[MACE-MPA-0 (machine-learned potential)] orthorhombic lithium metatitanate [Immm, #71]: cell volume V (12 atoms) = 107.0 Å³